Simulation summary

orthorhombic VWCuPt in Pmmm by BEEF-vdW → volume of the unit cell (Z = 1) 57.05 Å³
monoclinic In3AlPAs3 in Cm by optPBE-vdW → unit cell volume 439.7 Å³, number of formula units Z 2
KAuS5 in Ibam by PET-OMat-S (machine-learned potential) → unit cell volume (Z = 8) 1568 Å³
tetragonal ordered Cd0.5Zn0.5Te in P-4m2 by r²SCAN+rVV10 → cell volume V (4 atoms) 124.9 Å³
monoclinic ScBiS3 in P21/m by r2SCAN → cell volume V (10 atoms) 259.9 Å³, volume per atom 25.99 Å³
trigonal SnGeSbGaS5 in P3m1 by rVV10 → volume of the unit cell 203.7 Å³, number of atoms in the cell 9, volume per atom 22.63 Å³
trigonal SrZn2Sb2 in P-3m1 by PBEsol → unit-cell volume (5 atoms) 131.9 Å³
ZrCdGa2 in P4/mmm by MS-PBEl → unit-cell volume (4 atoms) 73.07 Å³
YNi6Zn6 in Immm by revTPSS → cell volume (Z = 2) 335.7 Å³
trigonal K3H2F in P-3m1 by LDA → unit cell volume 115.3 Å³, number of formula units Z 1, volume per atom 19.22 Å³
triclinic SnSi3O8 in P1 by PBEsol → unit cell volume 227.0 Å³, number of formula units Z 1, volume per atom 18.92 Å³
hexagonal CaAu2Al in P63/mmc by r²SCAN+SOC → unit-cell volume (8 atoms) 165.4 Å³
rhombohedral Bi2SbGaS6 in R3m by SevenNet-l3i5+D3(BJ) (machine-learned potential) → cell volume V (hexagonal axes, Z = 3) 685.3 Å³
wurtzite cadmium sulfide in P63mc by HSE06 → cell volume 102.0 Å³, number of formula units Z 2
orthorhombic FeVO4 (iron vanadate) in Cmmm by PBEsol → unit cell volume (12 atoms) 109.5 Å³
Cu2CoGeTe4 in I-42m by PBEsol (remark: not the ground state) → unit-cell volume (16 atoms) 403.6 Å³